Calculated properties

Compound	Space group	Case	Theory	Result
Cu$_2$SiSe$_3$	Imm2	-	DFT (r2SCAN)	plasma frequency ω$_p$ 0.58 eV; v$_F$,rms 2.28 ×10⁵ m/s; product of resistivity and mean free path 376 ×10⁻¹⁶ Ω m²; smallest principal plasma frequency 0.34 eV; largest intraband plasma frequency 0.87 eV; ρ × λ (best axis) 178 ×10⁻¹⁶ Ω m²
4H-SiC	P6$_3$mc	diffusion of Si-site Bi via Si vacancies, doubly negative, unpaired electrons: 1	DFT (r2SCAN)	migration barrier within the (0 0 1) plane 3.15 eV; energy of the highest-lying transition state in which the impurity atom moves 1.51 eV; migration barrier ΔE$_m$ in all three dimensions (upper limit) 4.21 eV